First-principles data

r²SCAN predicts that RhBO3 (R-3c, no. 167) has an average volume per atom of 9 A^3/atom.
r²SCAN with HSE06 band edges gives Pr_Li in LiSi2N3 (Cmc21, no. 36) an emission linewidth at 300 K for hole capture by the +1 charge state of 0.61 eV.
optPBE-vdW gives Sr3NF3 (Pm-3m, no. 221) an electron effective mass m* of 0.39 mₑ.
r²SCAN+rVV10 gives Tl2Sn3Se6 (C2/m) an average interband ε₂ between 800 and 2500 nm of 5.7.
r²SCAN+rVV10 predicts that a (201)-oriented Na5WSbSe8 surface (P-4, no. 81) has a γ_surf of 0.4 J/m².
r²SCAN+U+rVV10 predicts that Ca2CuO2I2 (P4/mnc, no. 128) has an energy barrier for interlayer sliding of 0.42 meV/Å² and a sliding energy barrier (higher value if there are two interlayer gaps) of 0.42 meV/Å².
HSE06 gives Ba2CuO2F (R-3m, no. 166) a high-frequency dielectric constant ε_∞ of 3.19, an index of refraction (n) of 1.79, an optical anisotropy Δn of 0.111, a reflectance in the transparent region below the gap of 0.080 and a high-frequency polarizability α_∞ of 13.0 Å³ per formula unit.
r²SCAN+U predicts that BaLaTi2O5 (P4/mmm, no. 123) has a modulus of rigidity (G) of 81.1 GPa, a Young's modulus (Y) of 207 GPa, a negative ratio of transverse to axial strain of 0.28, a mass per unit volume of 6.13 g/cc, a bulk modulus of 149 GPa and a universal anisotropy index A^U of 0.21.
r²SCAN with HSE06 band edges predicts that VPd2/AlGaN2 (0001) (remark: this method failed its lab check) has an n-SBH of 1.80 eV and a p-SBH of 2.38 eV.
r²SCAN+rVV10 gives Rh(CO2)(CO3) (P3) a mass per unit volume of 3.29 g/cc, a signed distance to the hull of all other phases (positive above) of 52 meV per atom and an E_coh per atom of 5.62 eV atom⁻¹.
r²SCAN gives LaAgAs2 (Fmm2, no. 42) a real relative permittivity (n² − k²) at 633 nm of 14 and an ε_2 at 633 nm of 12.
r²SCAN+rVV10 gives titanium arsenide (TiAs) (P63/mmc, no. 194) an enthalpy of formation of -1.1 eV atom⁻¹.
r²SCAN predicts that a (110)-oriented Ti2NbPd surface (P4/mmm, no. 123) (film thickness 6.7 Å) has a mean density of states in a window of roughly ±0.2 eV centred on E_F of 1.486 states/eV per atom.
HSE06 gives Li_Ag in LaYAgZn (F-43m, no. 216) (1/8 substitution) a substitutional energy of 0.6 eV.
r²SCAN gives Al4Se3O2 (C2/m, no. 12) a mean density of states in a window of roughly ±0.2 eV centred on E_F of 0.194 states/eV per atom.
r²SCAN gives Ga4NAs3 (Cm) (+2.25% shear strain between [010] and [100]) a mean density of states in a window of roughly ±0.2 eV centred on E_F of 0.029 states/eV per atom, a strain energy of 1.310 meV per atom and a τ_shear of 0.956 GPa.
r²SCAN+rVV10 predicts that NaVTe2 (C2/m, no. 12) has an enthalpy of formation of -0.8 eV atom⁻¹.
r²SCAN gives Ti4C2AsTe (P-6m2, no. 187) a B_0 of 164 GPa.
r²SCAN+rVV10 gives La3BiS6 (Cmc21, no. 36) an electric field gradient V_zz at Bi of 10.2 ×10²¹ V/m², an asymmetry parameter η of the Bi EFG tensor of 0.99, a modulus of the bismuth nuclear quadrupole coupling e²Qq/h of 104 MHz and a highest nuclear quadrupole resonance frequency of bismuth of 15.9 MHz.
r²SCAN+rVV10 gives C9H12BrNO3S (P-1, no. 2) an E_hull of 305 meV per atom, an E_coh per atom of 4.48 eV atom⁻¹ and a mass per unit volume of 1.92 g/cc.
r²SCAN predicts that Y3Ag2Al7 (R-3m) has an average Bader charge of Y of 1.48 e, an average Bader charge of Ag of -1.54 e and an average Bader charge of Al of -0.20 e.
r²SCAN+rVV10 with HSE06 band edges gives KF (100) (Fm-3m) on top of SrV2O6 (001) (Pnma) a valence band offset E_v(film) − E_v(substrate) of -1.50 eV and a conduction band offset E_c(film) − E_c(substrate) of 2.69 eV.
r²SCAN+rVV10 gives Sr8Bi5I (I-4, no. 82) an electron occupation of the 6s subshell per bismuth atom of 1.8, an occupied Bi 6s band centre relative to the VBM of -9.86 eV, an electron occupation of the 6p subshell per bismuth atom of 4.9, an occupied Bi 6p band centre relative to the VBM of -1.30 eV, an electron occupation of the 5p subshell per iodine atom of 5.7 and an occupied I 5p band centre relative to the VBM of -4.79 eV.
r²SCAN gives TaIrCu4 (F-43m) an enthalpy of formation of -0.2 eV atom⁻¹.
r²SCAN+U shifted to the HSE06 gap gives BaYFe4O7 (C2, no. 5) a calculated absorption onset energy minus bandgap of 0.03 eV, a direct optical absorption onset E_onset at 10 μm⁻¹ of 2.13 eV and a theoretical maximum power conversion efficiency of a 0.5 μm thick solar cell from direct absorption of 18.6 %.
r²SCAN predicts that SrMg2MoN4 (Pmn21, no. 31) has a mean Bader atomic volume of strontium of 17.7 Å³, a mean Bader atomic volume of magnesium of 5.6 Å³, a mean Bader atomic volume of molybdenum of 11.8 Å³ and a mean Bader atomic volume of nitrogen of 19.1 Å³.
SevenNet-l3i5 (machine-learned potential) predicts that Mg2Zn2S3Te (R3m) (-0.75% biaxial strain in the (0001) plane) has an average volume per atom of 24 A^3/atom.
r²SCAN predicts that Ca4La2As3O2 (I4/mmm, no. 139) has an electric field gradient V_zz at Ca of -4.09 ×10²¹ V/m², an asymmetry parameter η of the Ca EFG tensor of 0.27, a modulus of the calcium nuclear quadrupole coupling e²Qq/h of 4.03 MHz, a highest nuclear quadrupole resonance frequency of calcium of 0.858 MHz, an electric field gradient V_zz at La of -13.3 ×10²¹ V/m² and an asymmetry parameter η of the La EFG tensor of 0.00.
r²SCAN predicts that SrNiIrAl5 (Imm2, no. 44) has a nearest-neighbour bond length d(Ni–Al) of 2.25 Å, a nearest-neighbour bond length d(Ir–Al) of 2.37 Å and a nearest-neighbour bond length d(Sr–Ni) of 3.33 Å.
r²SCAN gives Ni5Zn4Al (P4/mmm, no. 123) a bare intraband plasma frequency ħω_p of 5.94 eV, a lowest bare plasma energy over all polarisations of 5.06 eV, a position of the lowest plasmon resonance of 15.50 eV, a plasmonic figure of merit −ε′/ε″ at 633 nm of 0.59, a total solar absorptance of an opaque surface of 37 % and a visible light transmission (VLT) through a 10 nm film of 37 %.
r²SCAN gives CaMg14Ga (Amm2, no. 38) a mean Bader atomic volume of calcium of 15.5 Å³, a mean Bader atomic volume of magnesium of 21.6 Å³ and a mean Bader atomic volume of gallium of 44.0 Å³.
r²SCAN+rVV10 gives GaAs (100) (F-43m) with a Sb2AsS2 (20-1) (C2/m) overlayer, coincidence cell 2 a W_sep of 0.626 J/m², a shortest distance across the interface of 2.40 Å and an interface dipole Δ of -0.365 eV.